Computed values

With BLYP+D3(BJ), we obtain for AgLiSe (Cmme, no. 67) (remark: doubtful: it relaxed to a cell whose proportions differ from the given one's by over 8%) a unit cell volume (Z = 4) of 242.3 Å³ and a volume per atom of 20.19 Å³. Calculations on Pd2Zr6O (P2_1/c, no. 14) with r2SCAN yield a unit cell volume (Z = 2) of 347.8 Å³ and a volume per atom of 19.32 Å³. With LDA, we obtain for HgScAu2Si2 (P-6m2) a unit cell volume (Z = 1) of 105.1 Å³. With PET-MAD-S 1.6 (machine-learned potential), we obtain for LuInC3N6 (R3) a unit cell volume (hexagonal axes, 33 atoms) of 475.6 Å³ and a volume per atom of 14.41 Å³. Calculations on NiV (P4/mmm, no. 123) with HSE06 yield a unit cell volume of 22.93 Å³, a number of formula units Z of 1 and a volume per atom of 11.47 Å³. Calculations on B20 cobalt monosilicide with PBEsol yield a unit cell volume of 84.35 Å³ and a number of formula units Z of 4. With r2SCAN+rVV10, we obtain for strontium diazenide (I4/mmm, no. 139) a unit cell volume (Z = 2) of 89.58 Å³ and a volume per atom of 14.93 Å³. With MS2, we obtain for CuAg (P-6m2) a unit cell volume of 28.53 Å³ and a number of atoms in the cell of 2. Calculations on Mg2SiS4 (Fd-3m, no. 227) with r2SCAN yield a unit cell volume (56 atoms) of 1051 Å³. Calculations on Ga2Mg4BaSi (P4/mmm, no. 123) with r2SCAN+SOC yield a unit cell volume of 191.3 Å³ and a number of formula units Z of 1. Calculations on Tl31InP16O56 (P3, no. 143) with r2SCAN yield a unit cell volume of 1750 Å³ and a number of atoms in the cell of 104. Calculations on Zr3Ga2 (P4/mbm) with HSE06 yield a unit cell volume of 198.9 Å³ and a number of formula units Z of 2. With vdW-DF3-opt2, we obtain for PtSnS (Pca21) a unit cell volume of 234.2 Å³ and a number of atoms in the cell of 12. Calculations on In6AgBa (P4/mmm, no. 123) with SOGGA yield a unit cell volume of 211.6 Å³, a number of atoms in the cell of 8 and a volume per atom of 26.45 Å³. Calculations on Cu2Co2MoNb3 (P4mm, no. 99) with PBEsol yield a unit cell volume of 112.1 Å³, a number of atoms in the cell of 8 and a volume per atom of 14.01 Å³. Calculations on Al3Cu5Ir4 (P3m1, no. 156) with MACE-MPA-0 (machine-learned potential) yield a unit cell volume (12 atoms) of 161.8 Å³. With PBE, we obtain for TaNbB2 (R-3m) a unit cell volume (hexagonal axes) of 146.4 Å³, a number of formula units Z of 3 and a volume per atom of 12.20 Å³. With r2SCAN, we obtain for W-phase Zn2MgY a unit cell volume (Z = 4) of 312.5 Å³. With r2SCAN+rVV10, we obtain for Zn4CdTe5 (P3m1, no. 156) a unit cell volume (20 atoms) of 587.0 Å³ and a volume per atom of 29.35 Å³. Calculations on Zn3InGaS6 (R3m) with LDA yield a unit cell volume (hexagonal axes, 33 atoms) of 656.4 Å³. With r2SCAN+U, we obtain for V2O3F3 (P1) a unit cell volume (Z = 2) of 198.4 Å³ and a volume per atom of 12.40 Å³. With r2SCAN, we obtain for AuBa2SbSe4 (Pmmm, no. 47) a unit cell volume of 253.5 Å³ and a number of formula units Z of 1. Calculations on ZnCuMgO3 (P3m1, no. 156) with PBEsol yield a unit cell volume of 69.51 Å³ and a number of formula units Z of 1. Calculations on TaTiSbO6 (P-1, no. 2) with r2SCANh yield a unit cell volume (18 atoms) of 219.2 Å³ and a volume per atom of 12.18 Å³.